Crystal & Space group & measured & Functional & Result \\
\hline
CoI2 & I-42d & CoI2 (α, P-3m1): density 5.68 g/cm³ & r²SCAN+U+rVV10 & density 4.81 g/cm³; energy above competing phases -201 meV/atom \\
orthorhombic ZrFeCo & Imma & - & r2SCAN & density 7.89 g/cm³; energy above competing phases 47 meV/atom; cohesive energy 5.24 eV/atom; states at Fermi level 0.73 per eV per atom \\
Ba2PdP3 & P21/c & - & r²SCAN+rVV10 & density 5.29 g/cm³; energy above competing phases -22 meV/atom; cohesive energy 4.35 eV/atom; states at Fermi level 0.40 per eV per atom \\
orthorhombic CrSCl & Pmmn & - & r²SCAN+rVV10 & density 3.32 g/cm³; energy above competing phases 0 meV/atom; cohesive energy 4.01 eV/atom \\
monoclinic NH3Br & Cm & - & r²SCAN+D4 & density 1.86 g/cm³ \\
cubic PbI2 & Fd-3m & PbI2 (P-3m1): cohesive energy 1.97 eV per atom; PbI2 (hexagonal, layered, P-3m1): density 6.2 g/cm³ & r²SCAN+rVV10 & density 5.94 g/cm³; energy above competing phases -729 meV/atom; cohesive energy 2.73 eV/atom \\
UNiAs2 & P4/nmm & - & r2SCAN & density 10.14 g/cm³; cohesive energy 4.73 eV/atom; states at Fermi level 0.58 per eV per atom \\
hexagonal SrYAu2Si2 & P-6m2 & - & r2SCAN & density 7.67 g/cm³; cohesive energy 4.48 eV/atom; states at Fermi level 0.63 per eV per atom \\
monoclinic SnBO2F & C2 & - & r²SCAN+rVV10 & density 4.12 g/cm³; energy above competing phases 104 meV/atom; cohesive energy 5.51 eV/atom \\
FeI3 & P63/mcm & - & r²SCAN+rVV10 & density 5.22 g/cm³; cohesive energy 2.57 eV/atom \\
tetragonal Fe5SiB2 & I4/mcm & - & PBE & density 7.00 g/cm³; energy above competing phases 6 meV/atom; cohesive energy 5.56 eV/atom; states at Fermi level 0.81 per eV per atom \\
cubic KTaO3 & - & density 6.97 g/cm³ (perovskite) & r2SCAN & density 7.01 g/cm³; energy above competing phases -92 meV/atom; cohesive energy 6.39 eV/atom \\
Tl2Hg3Te2Se2 & C2/c & - & r2SCAN & density 8.19 g/cm³; energy above competing phases 1 meV/atom; cohesive energy 1.99 eV/atom \\
Heusler ZrCu2Al & Fm-3m & a = 6.215 Å (Cu2MnAl type) & PBEsol & density 6.918 g/cm³; mean distance to the nearest neighbour 2.674 Å; lattice constant a 6.176 Å; mean distance from the Cu site to its 8 nearest neighbours 2.674 Å \\
Li3ScBr4Cl2 & C2 & - & r2SCAN & density 3.17 g/cm³; energy above competing phases 9 meV/atom; cohesive energy 3.62 eV/atom \\
orthorhombic CsBrCl2 & Pnma & - & r²SCAN+rVV10 & density 3.48 g/cm³; energy above competing phases 10 meV/atom; cohesive energy 2.55 eV/atom \\
monoclinic CoRhSi2 & P2_1 & - & r²SCAN+rVV10 & density 7.73 g/cm³; energy above competing phases 63 meV/atom; cohesive energy 5.73 eV/atom; states at Fermi level 0.14 per eV per atom \\
BiTaO3Te & P21/m & - & r2SCAN & density 7.59 g/cm³; cohesive energy 5.45 eV/atom \\
NaZnBi & P63mc & - & r2SCAN & density 6.74 g/cm³; energy above competing phases -18 meV/atom; cohesive energy 1.90 eV/atom; states at Fermi level 0.01 per eV per atom \\
monoclinic TaSbO4 & C2/c & TaSbO4 (stibiotantalite, Pna21): density 7.5 g/cm³ & r²SCAN+D4 & density 7.51 g/cm³; energy above competing phases 7 meV/atom \\
cubic Pt4Al4Si3 & P-43m & - & r2SCAN & density 8.31 g/cm³; energy above competing phases 166 meV/atom; cohesive energy 5.33 eV/atom; states at Fermi level 0.49 per eV per atom \\
tetragonal Ca2Cu6As5 & I4/mmm & - & r2SCAN & density 6.25 g/cm³; energy above competing phases 23 meV/atom; cohesive energy 3.65 eV/atom; states at Fermi level 0.22 per eV per atom \\
cubic ordered Nb0.5Ta0.5 & Pm-3m & - & PBEsol & density 12.91 g/cm³; mean distance to the nearest neighbour 2.839 Å; lattice constant a 3.278 Å; mean distance from the Ta site to its 8 nearest neighbours 2.839 Å \\
monoclinic TlAuTe2 & C2/m & - & r²SCAN+rVV10 & density 8.53 g/cm³; energy above competing phases 50 meV/atom; cohesive energy 2.92 eV/atom; states at Fermi level 0.25 per eV per atom \\
orthorhombic ScReGe2 & Pbam & - & r2SCAN & density 9.42 g/cm³; energy above competing phases -58 meV/atom; cohesive energy 5.34 eV/atom; states at Fermi level 0.28 per eV per atom \\
triclinic RuSi2P4 & P1 & - & r2SCAN & density 4.09 g/cm³; cohesive energy 4.61 eV/atom \\
rhombohedral Li2Si & R-3m & Li2Si (C2/m): density 1.364 g/cm³ & PBE & density 1.39 g/cm³; energy above competing phases 39 meV/atom; cohesive energy 2.81 eV/atom; states at Fermi level 0.18 per eV per atom \\
rhombohedral RaHfF6 & R-3 & - & r²SCAN+rVV10 & density 7.09 g/cm³; energy above competing phases -42 meV/atom; cohesive energy 5.90 eV/atom \\
rhombohedral NbVBr6 & R-3 & - & r²SCAN+U & density 4.69 g/cm³ \\
monoclinic InCrCl3 & Cc & - & r²SCAN+U+rVV10 & density 3.66 g/cm³; energy above competing phases 16 meV/atom \\
tetragonal OsGa3 & P4_2/mnm & - & r2SCAN & density 9.30 g/cm³; energy above competing phases -143 meV/atom; cohesive energy 4.45 eV/atom \\
monoclinic FeSiO3 & C2/c & FeSiO3 (orthopyroxene, Pbca): density 4 g/cm³ (298 K) & r²SCAN+U & density 3.93 g/cm³ \\